[PBE] ThRu₂Si₂ (I4/mmm, No. 139): unit cell volume = 174.0 Å³, number of formula units Z = 2
[PBEsol] Y₂IrCoZn (Imm2, No. 44): unit cell volume (Z = 2) = 185.6 Å³
[PET-OMat-S (machine-learned potential)] Fe₂Zn₃ (P-3m1, No. 164): unit cell volume (5 atoms) = 74.27 Å³
[PET-OMat-S (machine-learned potential)] Au₂InGaTe₄ (I-42m, No. 121): unit cell volume (16 atoms) = 526.2 Å³
[r²SCAN] AcZn₂PN₄ (I-42m, No. 121): unit cell volume (Z = 2) = 199.7 Å³, volume per atom = 12.48 Å³
[PBEsol] ordered Zr₀.₁₂₅Ti₀.₈₇₅N (Fm-3m, No. 225): unit cell volume = 616.3 Å³, number of atoms in the cell = 64
[PBE] Na₄NbO₄Cl (P-1, No. 2): unit cell volume = 300.6 Å³, number of atoms in the cell = 20, volume per atom = 15.03 Å³
[PBEsol] Hf₂CN (I4₁/amd, No. 141): unit cell volume = 189.3 Å³, number of atoms in the cell = 16, volume per atom = 11.83 Å³
[TM] BaMgAl (I4/mmm, No. 139): unit cell volume = 369.8 Å³, number of formula units Z = 4
[PBEsol] La₂TiNiO₆ (P4/mmm, No. 123): unit cell volume = 115.2 Å³, number of atoms in the cell = 10, volume per atom = 11.52 Å³
[optB88-vdW] WO₃ (Cmcm, No. 63): unit cell volume (Z = 4) = 255.2 Å³
[MEAM (force field)] CoPd (P3m1): unit cell volume = 104.6 Å³, number of formula units Z = 4
[vdW-DF3-opt1] SnCdTe₂ (P3m1, No. 156): unit cell volume = 257.2 Å³, number of formula units Z = 2, volume per atom = 32.15 Å³
[r²SCAN] Na₃PO₄ (P-42₁c, No. 114): unit cell volume = 191.5 Å³, number of formula units Z = 2, volume per atom = 11.97 Å³
[PBE] Cs₂NaVO₄ (P2₁/m, No. 11): unit cell volume = 325.0 Å³, number of atoms in the cell = 16
[SevenNet-0 (machine-learned potential)] Mn₃Ni₃AsP₂ (P-6, No. 174): unit cell volume = 107.5 Å³, number of atoms in the cell = 9, volume per atom = 11.94 Å³
[HSE06] Li₃ClF₆ (Cm, No. 8): unit cell volume = 230.2 Å³, number of atoms in the cell = 20, volume per atom = 11.51 Å³
[r²SCAN] NaBiSnS4 (P4122): unit cell volume = 724.4 Å³, number of formula units Z = 4
[MS-B86bl] K₂BaSrI₆ (C2/m, No. 12): unit cell volume (20 atoms) = 1024 Å³
[PET-OMat-S (machine-learned potential)] AlAg (C2/m, No. 12): unit cell volume (Z = 10) = 357.0 Å³
[MACE-MPA-0 (machine-learned potential)] Y₂Sc₂AlInP₆ (P2/m, No. 10): unit cell volume = 244.6 Å³, number of formula units Z = 1
[r²SCAN] SrPd₂SiAs (I4mm, No. 107): unit cell volume = 190.0 Å³, number of atoms in the cell = 10
[PET-MAD-S 1.6 (machine-learned potential)] Ta₅NbC₆ (P-3m1, No. 164): unit cell volume = 133.6 Å³, number of formula units Z = 1
[r2SCAN+rVV10] ZnNbF₆ (R-3, No. 148): unit cell volume (hexagonal axes, 24 atoms) = 306.1 Å³